Calculated properties

DFT-PBEsol run on Mg3ZnCd2S3Se3 (space group P31m) finished: conventional cell volume = 291.8 Å³, number of formula units Z = 1, volume per atom = 24.32 Å³
r²SCAN+rVV10 run on PbCu2O2 (space group C2/c) finished: unit cell volume = 293.8 Å³, number of formula units Z = 4, volume per atom = 14.69 Å³
r²SCAN+U+rVV10 run on FeOCl (space group Pmmn) finished: volume of the unit cell = 98.46 Å³, number of atoms in the cell = 6, volume per atom = 16.41 Å³
DFT (r2SCAN) run on Rh2NiInB (space group P4/mmm) finished: conventional cell volume (Z = 1) = 65.62 Å³
r²SCAN+rVV10 run on CdAl3Sb5 (space group C2) finished: volume of the unit cell (Z = 4) = 1107 Å³
rev-vdW-DF2 run on CO2 (space group R-3c) finished: unit cell volume (hexagonal axes, 72 atoms) = 1025 Å³
DFT (r2SCAN) run on LaAlPb (space group I41md) finished: conventional cell volume (12 atoms) = 337.2 Å³
DFT-PBEsol run on W3GeSi5 (space group Cm) finished: volume of the unit cell = 245.9 Å³, number of atoms in the cell = 18